DFT results

Crystal & Space group & Method & Result \\
\hline
Y2Cr2In & Cmmm & PBEsol+DMFT & electronic specific heat coefficient 17.490 mJ/(mol K²) \\
Na3InO3 & P21/c & r²SCAN, quasi-harmonic to first order, at constant pressure, with the electrons' part, if any & r2SCAN isobaric heat capacity at 300 K 154.0 J/(mol K) \\
BaCuTe2S4 & I-42m & DFT (r2SCAN) & convex hull distance ΔE_hull 113 meV/atom; cohesive energy (E_coh) 3.41 eV per atom; Fermi-level density of states 0.43 per eV per atom; band value of the electronic specific heat coefficient 8.08 mJ/(mol K²); mass density 4.94 g cm⁻³; energy of formation including the spin-orbit interaction -0.629 eV per atom \\
ordered CoS0.25Te0.75 & P4mm & PBEsol+DMFT & electronic specific heat coefficient 8.760 mJ/(mol K²) \\